NbYO4 in P2_1/c was studied in r²SCAN, where its conventional cell volume equals 157.4 Å³, its number of atoms in the cell equals 12 and its volume per atom equals 13.12 Å³. Within WC, cubic GeS in Fm-3m is found to have a conventional cell volume (Z = 4) of 153.0 Å³. Within r2SCAN+D4, GeBrF in P2_1/c is found to have a conventional cell volume of 286.6 Å³, a number of formula units Z of 4 and a volume per atom of 23.88 Å³. Sn3Ge2Si3 in P3m1 was studied in HISS, where its conventional cell volume equals 204.2 Å³ and its number of formula units Z equals 1.